DFT results

Q: What does r2SCAN+rVV10 give for Tl₃NdSb₂Se₆ [No. 12]?
A: The ΔE(VB1–VB2) is 0.30 eV.

Task: estimate the r2SCAN meta-GGA result for BaBAsO5 [P3121].
Answer: ΔE(VB1–VB2) 0.52 eV

Task: estimate the r2SCAN meta-GGA result for TlH₅P₂O₈ [No. 15].
Answer: ΔE(VB1–VB2) 0.00 eV

Q: What does r2SCAN meta-GGA give for RbTl(HF2)2 [I422]?
A: The ΔE(VB1–VB2) is 1.89 eV.

Task: estimate the r2SCAN+rVV10 result for C₁₁H₁₈O₄ [No. 4].
Answer: ΔE(VB1–VB2) 0.00 eV

Task: estimate the r2SCAN+rVV10 result for SrY₂S₄ [No. 63].
Answer: ΔE(VB1–VB2) 0.02 eV

Q: What does r2SCAN meta-GGA give for Na₄CuAgAs₂ [No. 12]?
A: The ΔE(VB1–VB2) is 0.14 eV.

Q: What does r2SCAN meta-GGA give for KNaPb₂F₆ [No. 14]?
A: The ΔE(VB1–VB2) is 0.00 eV.

Task: estimate the r2SCAN+rVV10 result for C₉H₁₁N₃O₄ [No. 4].
Answer: ΔE(VB1–VB2) 0.00 eV

Q: What does r2SCAN meta-GGA give for Ca₇SnN₆ [No. 72]?
A: The ΔE(VB1–VB2) is 0.00 eV.

Q: What does r2SCAN+rVV10 give for Sr₂SnS₄ [No. 65]?
A: The ΔE(VB1–VB2) is 0.16 eV.

Q: What does r2SCAN+rVV10 give for ZnN4H8Cl2 [C2/m]?
A: The ΔE(VB1–VB2) is 0.30 eV.